Simulation summary

K3La3UTe8 (R-3m) was studied in r2SCAN+rVV10, where its energy above the hull (EAH) equals 41 meV per atom, its cohesive energy Ec equals 4.33 eV atom⁻¹, its density equals 4.93 g cm⁻³ and its ΔEf with SOC equals -1.560 eV atom⁻¹.
Within r2SCAN with HSE06 band edges, the point defect H_i in Pb2SmAl3O8 (Pn-3m, #224) (under the most favorable growth conditions for the defect) (remark: further charges may be stable; The perfect crystal gains by a distortion that a defect or a carrier set off in another calculation, so it is probably unstable at 0 K, and these numbers are for the undistorted form) is found to have a midgap formation energy of 0.65 eV.
a (100)-oriented Sc3CoIn2 surface (P4/mmm, #123) (outermost layer a half layer of Sc, subsurface CoIn2) was studied in DFT-r2SCAN, where its work function Φ equals 3.14 eV.
Y4Ir7Si6 (Im-3m, #229) was studied in DFT-r2SCAN, where its principal EFG component Vzz at the Y site equals 14.7 ×10²¹ V/m², its Y quadrupolar asymmetry parameter ηQ equals 0.00, its principal EFG component Vzz at the Si site equals 1.20 ×10²¹ V/m² and its Si quadrupolar asymmetry parameter ηQ equals 0.00.
Within r2SCAN+rVV10, CsGd2AlTa2O10 (P2_1/c, #14) is found to have a shear modulus of 62 GPa and an E of 154 GPa.
A neutral Zr vacancy in Ba3SrZr2Nb2O12 (R-3) (Zr-rich) was studied in DFT-r2SCAN, where its defect formation energy equals 0.51 eV.
Within r2SCAN+rVV10, LaCuI (P-3m1, #164) is found to have a N(EF) of 0.54 per eV per atom.
HfNiZn5 (P4/mmm, #123) was studied in DFT-r2SCAN, where its bare intraband plasma frequency ħω_p equals 4.95 eV, its lowest plasmon energy equals 13.88 eV, its Q_LSP (−ε′/ε″) at 633 nm equals 0.18, its solar absorptance of an opaque sample equals 40 %, its light transmittance τv of a 10 nm layer equals 29 % and its hyperbolic bandwidth equals 0.00 eV.
LiTaO2 (P63/mmc) was studied in r2SCAN with spin-orbit coupling, where its r²SCAN spin-splitting energy ΔE at the VBM equals 0.000 meV, its linear spin-splitting coefficient at the valence band maximum (r2SCAN) equals 0.00 eV Å, its Rashba character of the spin texture around the valence band maximum in r²SCAN equals 0.00 %, its CBM spin splitting (r2SCAN) equals 0.000 meV and its linear spin-splitting coefficient at the conduction band minimum (r2SCAN) equals 0.00 eV Å.
C9H11N3O2 (Cc, #9) was studied in r2SCAN+rVV10, where its rate of change of the band gap with pressure equals -62.6 meV/GPa, its calculated dE_g/d ln V equals 0.70 eV, its calculated derivative of the smallest direct gap with respect to ln V equals 0.55 eV and its bulk modulus (K) equals 11.2 GPa.
RbNaAg2Se2 (C2/m, #12) was studied in PET-OMat-S (machine-learned potential), where its formation energy equals -0.60 eV atom⁻¹.
Within r2SCAN+U shifted to the HSE06 gap, Na4NiRhO6 (C2, #5) is found to have a photon energy at which the direct absorption coefficient reaches 10 μm⁻¹ of 1.60 eV and an ideal solar cell efficiency η (thickness L = 0.5 μm, direct absorption) of 30.7 %.
Within DFT-r2SCAN, CaAuIn4 (Pmma) is found to have an ε2 at 0.5 eV excluding the intraband (Drude) term of 127, an ε2 at 0.75 eV excluding the intraband (Drude) term of 84, an ε2 at 1 eV excluding the intraband (Drude) term of 56, an ε2 at 1.25 eV excluding the intraband (Drude) term of 38, an ε2 at 1.5 eV excluding the intraband (Drude) term of 31 and an ε2 at 2 eV excluding the intraband (Drude) term of 24.
KAgReBr6 (P312, #149) was studied in MACE-MPA-0 (machine-learned potential), where its formation energy equals -0.80 eV atom⁻¹.
Within DFT-r2SCAN, the point defect Cr_Cu in cuprite (Cu2O) (1-in-16 replacement) is found to have a cell parameter a of 4.277 Å, a ⟨d⟩ from the doped site to its 2 NNs of 1.968 Å and a relative change in volume per atom of 1.381 %.
Within r2SCAN+rVV10, a neutral Te vacancy in Mg4TeSe2S (P-4m2) (Te-rich) is found to have a defect formation energy of 3.55 eV.